Simulation summary

With r2SCAN+rVV10, we obtain for As2Te3O11 [No. 2] an electron effective mass m* (in-plane) of 0.82 m_0, an electron DOS effective mass of 1.8 m_0, a Nc at 300 K of 6.1e+19 cm^-3, a splitting between the lowest and second-lowest conduction bands of 0.06 eV, an effective mass (holes) of 2.4 m_0 and an in-plane hole effective mass of 2.0 m_0. With r2SCAN+U+rVV10, we obtain for Mg2GeSiO6 [No. 142] (nonmagnetic calculation) a calculated direct band gap of 4.78 eV. Calculations on C4H6CuO6 [No. 14] with r2SCAN+rVV10 yield an in-plane hole effective mass of 7.2 m_0, a hole DOS effective mass of 8.3 m_0, an effective density of states for holes at T = 300 K of 6e+20 cm^-3, a VB1–VB2 splitting in the spin channel of the VBM of 0.00 eV and a separation of the valence-band edges of the two spin channels of 0.08 eV. With r2SCAN, we obtain for Zn2Pt2ScCa [No. 164] a Ca-site Vzz of -2.08 ×10²¹ V/m², an asymmetry parameter η of the Ca EFG tensor of 0.00, an absolute value of eQV_zz/h at the calcium nucleus of 2.05 MHz, a highest zero-field quadrupole resonance frequency of the Ca nuclei of 0.440 MHz, a Zn-site Vzz of 7.99 ×10²¹ V/m² and an asymmetry parameter η of the Zn EFG tensor of 0.00. Calculations on the (110) surface of CaSn [Cmcm] (ending in Ca over Sn) with r2SCAN yield a surface energy γ of 0.83 J/m2. With r2SCAN, we obtain for LuRu3B2 [P6/mmm] a total magnetic moment per atom of 0.00 μ_B/atom. With DD-PBE0, we obtain for MgCd7SSe7 [P3m1] (-1.5% biaxial strain in the (0001) plane, other dimensions held) a calculated direct band gap of 1.839 eV. Calculations on MgZr3N [Pm-3m] with r2SCAN yield a differential Raman cross section per unit volume of the strongest line of 0 ×10⁻⁹ per cm per sr and a total Raman scattering efficiency of 0 ×10⁻⁹ per cm per sr. Calculations on Pb2Hg2STe3 [C2/m] with SOGGA (remark: doubtful: it includes the strain energy of another functional's geometry) yield an enthalpy of formation of -0.13 eV per atom. Calculations on ZnZr2Ge2 [No. 12] with r2SCAN yield a Fermi-level DOS projected onto Zr 4d orbitals (per eV per Zr atom) of 0.46, a Fermi-level DOS projected onto Zn 3d orbitals (per eV per Zn atom) of 0.008, a Fermi-level DOS projected onto Ge 4s orbitals (per eV per Ge atom) of 0.009 and a Fermi-level DOS projected onto Ge 4p orbitals (per eV per Ge atom) of 0.056. Calculations on Ag5Hf [No. 123] (-1% (001) biaxial strain) with MACE-MPA-0 (machine-learned potential) yield a lowest q = 0 optical phonon frequency ν_opt (minus sign if imaginary) of 51.34 cm-1. With r2SCAN shifted to the HSE06 gap, we obtain for PmTm3S6 [P21/m] a RI (long-wavelength limit) of 2.50, a high-frequency relative permittivity of 6.24, a refractive index n (λ = 589 nm) of 2.67, a birefringence Δn at long wavelengths of 0.024, a Δn at 589 nm of 0.037 and a direct absorption onset at α = 1 μm⁻¹ of 2.47 eV. With r2SCAN, we obtain for V2Sr2O7 [No. 2] (for T = 600 K) a κL of 1.2 W/mK, an isotope-pure lattice thermal conductivity (LTC) of 1.2 W/mK, a lattice thermal conductivity at a grain size of 100 nm of 1.1 W/mK, a lattice thermal diffusivity of 0.45 mm²/s, an isochoric heat capacity per unit volume of 2.64 MJ/(m³ K) and an anharmonic phonon line width in % of frequency (heat-capacity-weighted average) of 7.9. With r2SCAN, we obtain for BaSi6ON8 [Imm2] a maximum longitudinal piezoelectric stress coefficient of 0.94 C m⁻², a largest longitudinal piezoelectric modulus d of 3.4 pC/N, a largest piezoelectric shear constant d of 6.8 pC/N, an unsigned hydrostatic piezo coefficient dh of 2.7 pC/N, a maximum longitudinal piezoelectric voltage coefficient of 32.3 mV m/N and a highest thickness coupling coefficient k_t² of 2.4 %. With r2SCAN, we obtain for Co3Nd2Ge5 [No. 72] a NN Co–Ge separation of 2.33 angstrom and a NN Nd–Ge separation of 2.92 angstrom. Calculations on the (001) face of ZnCu2SiTe2S2 [No. 5] with r2SCAN yield a surface energy γ of 0.44 J/m2.